{"compound": "C24H20BNa", "space_group": "I-42m", "method": "r2SCAN and r2SCAN+rVV10", "remark": "signs depend on the cell's orientation", "clamped-ion electro-optic coefficient r63 [pm/V]": -0.12, "clamped-ion electro-optic coefficient r41 [pm/V]": -0.14}
{"compound": "BiB2O4F", "space_group": "P3_2", "method": "r2SCAN meta-GGA", "remark": "signs depend on the cell's orientation", "clamped-ion electro-optic coefficient r33 [pm/V]": -1.15, "clamped-ion electro-optic coefficient r22 [pm/V]": 0.76, "clamped-ion electro-optic coefficient r51 [pm/V]": 0.45, "clamped-ion electro-optic coefficient r13 [pm/V]": 0.47, "clamped-ion electro-optic coefficient r41 [pm/V]": 0.00, "clamped-ion electro-optic coefficient r11 [pm/V]": -0.15}
{"compound": "6H-CdI2", "space_group": "P3m1", "method": "r2SCAN and r2SCAN+rVV10", "remark": "signs depend on the cell's orientation", "clamped-ion electro-optic coefficient r51 [pm/V]": 0.26, "clamped-ion electro-optic coefficient r33 [pm/V]": 0.20, "clamped-ion electro-optic coefficient r13 [pm/V]": 0.22, "clamped-ion electro-optic coefficient r22 [pm/V]": 0.00}
{"compound": "Aurivillius-phase Ta2Bi2CaO9", "space_group": "Cmc2_1", "method": "r2SCAN meta-GGA", "remark": "signs depend on the cell's orientation", "clamped-ion electro-optic coefficient r33 [pm/V]": 0.80, "clamped-ion electro-optic coefficient r23 [pm/V]": 0.30, "clamped-ion electro-optic coefficient r42 [pm/V]": 0.30, "clamped-ion electro-optic coefficient r51 [pm/V]": 0.01, "clamped-ion electro-optic coefficient r13 [pm/V]": 0.01}